{"compound": "natisite-type Li2TiGeO5", "method": "r2SCAN", "effective hole mass parallel to the ab plane [m0]": 1.3, "hole eff. mass (c direction) [m0]": 3.3}
{"compound": "BiICl2", "space_group": "C2/m, no. 12", "method": "r2SCAN+rVV10", "hole eff. mass (9° from [101]) [m0]": 1.2, "effective hole mass parallel to b [m0]": 1.8, "hole eff. mass (6° from [10−1]) [m0]": 1.8}
{"compound": "BaZnBe2(BO3)2F2", "space_group": "P-3, no. 147", "method": "r2SCAN", "effective hole mass parallel to the ab plane [m0]": 1.9}
{"compound": "KBrO2F2", "space_group": "Cmcm, no. 63", "method": "r2SCAN", "hole eff. mass (c direction) [m0]": 1.8, "effective hole mass parallel to b [m0]": 28}
{"compound": "La3AgSiS7", "space_group": "P63, no. 173", "method": "r2SCAN", "effective hole mass parallel to the ab plane [m0]": 1.9, "hole eff. mass (c direction) [m0]": 5.8}
{"compound": "C8H11Cl2N3O4", "space_group": "P-1, no. 2", "method": "r2SCAN+rVV10", "effective hole mass parallel to b [m0]": 3.6, "mh at 2° to the (100) plane normal [m0]": 49}
{"compound": "C44H26", "space_group": "P-1, no. 2", "method": "r2SCAN+rVV10", "hole eff. mass (12° from [111]) [m0]": 0.67, "hole eff. mass (15° from [01−1]) [m0]": 1.4, "effective hole mass along a direction 10° from the a axis [m0]": 4.0}
{"compound": "TlTmIn2Cl6", "space_group": "R-3, no. 148", "method": "r2SCAN+rVV10", "effective hole mass parallel to the ab plane [m0]": 3.1, "hole eff. mass (c direction) [m0]": 6.6}
{"compound": "C15H18F2O4", "space_group": "P21, no. 4", "method": "r2SCAN+rVV10", "m* of holes at 7° from the c-axis [m0]": 4.7, "effective hole mass parallel to b [m0]": 12, "mh at 7° to the (100) plane normal [m0]": 14}
{"compound": "K3H5P4O14", "space_group": "C2/c, no. 15", "method": "r2SCAN", "effective hole mass parallel to b [m0]": 9.2, "hole eff. mass (c direction) [m0]": 10}
{"compound": "Rb2NaCrO4", "space_group": "P21, no. 4", "method": "r2SCAN+U", "mh at 10° to the (100) plane normal [m0]": 13, "m* of holes at 10° from the c-axis [m0]": 24, "effective hole mass parallel to b [m0]": 36}
{"compound": "C10H13Cl3S2Se", "space_group": "P-1, no. 2", "method": "r2SCAN+rVV10", "effective hole mass parallel to b [m0]": 8.5}